Within BEEF-vdW, higher manganese silicide Mn$_{15}$Si$_{26}$ is found to have a unit cell volume of 1955 Å³ and a number of formula units Z of 4.
orthorhombic barium copper oxide (BaCu$_3$O$_4$) [Cmmm] was studied in DFT-r2SCAN, where its volume of the conventional unit cell (Z = 2) equals 239.0 Å³.
Within DFT-r2SCAN, triclinic Hg$_2$Cu$_4$Si$_2$S$_4$Te$_3$Se [P1] is found to have a unit cell volume of 363.5 Å³ and a number of formula units Z of 1.
cubic HfSiO$_4$ [F-43m] was studied in MACE-MPA-0 (machine-learned potential), where its unit cell volume equals 561.5 Å³ and its number of atoms in the cell equals 24.
VPtAl2 [P4/mmm] was studied in r2SCAN-L, where its volume of the conventional unit cell equals 56.92 Å³ and its number of atoms in the cell equals 4.
tetragonal Sc-Ir-Ga compound Sc$_2$IrGa [P4/mmm] was studied in DFT-r2SCAN, where its conventional cell volume equals 70.44 Å³, its number of formula units Z equals 1 and its volume per atom equals 17.61 Å³.
Sr2Pd4Sb3P [P-4m2] was studied in DFT-r2SCAN, where its cell volume equals 222.6 Å³ and its number of formula units Z equals 1.
tetragonal magnesium zinc sulfide (MgZnS$_2$) [P-4m2] was studied in DFT (LDA), where its unit cell volume equals 80.41 Å³ and its number of formula units Z equals 1.
Within DFT-r2SCAN, orthorhombic calcium zinc silicide (Ca$_2$ZnSi$_3$) [Imm2] is found to have a unit cell volume of 245.2 Å³ and a number of atoms in the cell of 12.
orthorhombic Ca-Mg-Pt compound CaMg$_2$Pt [Pnma] was studied in DFT-PBEsol, where its cell volume equals 350.2 Å³ and its number of formula units Z equals 4.
calcite-type InBO3 [R-3c] was studied in PET-OMAD-S (machine-learned potential), where its unit cell volume (hexagonal axes, Z = 6) equals 315.2 Å³ and its volume per atom equals 10.51 Å³.
monoclinic Y$_2$NCl$_3$ [C2/m] was studied in DFT-PBE, where its cell volume V (Z = 4) equals 603.4 Å³ and its volume per atom equals 25.14 Å³.
BaW3N6 [P63/m] was studied in DFT-r2SCAN, where its unit cell volume (20 atoms) equals 310.6 Å³.
Within DFT-PBEsol, orthorhombic cobalt niobium silicide (Co$_2$NbSi$_2$) [Fmmm] (remark: doubtful: it relaxed to a cell whose proportions differ from the given one's by over 8%) is found to have a volume of the conventional unit cell (Z = 4) of 249.6 Å³ and a volume per atom of 12.48 Å³.
Ag2H6N2IBr [Pm] was studied in DFT-PBEsol, where its unit cell volume (Z = 1) equals 178.2 Å³.
Within GAM, rhombohedral In$_5$P$_4$Sb [R3m] is found to have a volume of the unit cell (hexagonal axes) of 855.2 Å³, a number of formula units Z of 3 and a volume per atom of 28.51 Å³.
Within DFT (LDA), trigonal magnesium zinc sulfide (MgZn$_2$S$_3$) [P3m1] is found to have a unit cell volume of 120.3 Å³ and a number of formula units Z of 1.
orthorhombic Zr-Pd compound Zr$_3$Pd [Cmcm] was studied in DFT-r2SCAN, where its conventional cell volume equals 338.9 Å³ and its number of atoms in the cell equals 16.
tetragonal RuSrAsF [P4/nmm] was studied in DFT-r2SCAN, where its unit cell volume (8 atoms) equals 146.7 Å³.
Within DFT-PBEsol, tetragonal Ru-Al compound Ru$_2$Al$_3$ [I4/mmm] is found to have a cell volume V (10 atoms) of 134.5 Å³.
Within DFT-r2SCAN, Dy6Co2Ga [Immm] is found to have a unit cell volume of 866.2 Å³ and a number of atoms in the cell of 36.
NH$_4$NO$_3$ phase II was studied in r2SCAN+rVV10, where its volume of the conventional unit cell (18 atoms) equals 146.2 Å³ and its volume per atom equals 8.120 Å³.
In3Ga5P2As6 [R3m] was studied in r2SCAN+D4, where its unit-cell volume (hexagonal axes) equals 1149 Å³ and its number of formula units Z equals 3.
trigonal copper cobalt gold selenide (CuCoAuSe$_3$) [P-3m1] was studied in r2SCAN+rVV10, where its unit cell volume (Z = 2) equals 232.9 Å³ and its volume per atom equals 19.41 Å³.